With GGA-PBEsol, we obtain for K₂PbO₃ (Cmc2₁, #36) a lowest ω_opt(Γ) (< 0 if imaginary) of 71.99 cm⁻¹, a lattice thermal conductivity (κ_xx + κ_yy + κ_zz)/3 at 300 K of 1.623 W/mK and an isotopically pure lattice thermal conductivity κ_pure at 300 K, averaged over x, y and z of 1.626 W/mK.

With r2SCAN+U, we obtain for Co₂MnSiO₆ (R3, #146) a largest atomic magnetic moment of 2.58 Bohr magnetons, a magnetization of 0.37 T and an energetic preference for ferromagnetism over the lowest-lying alternative ordering of -42 meV per magnetic atom.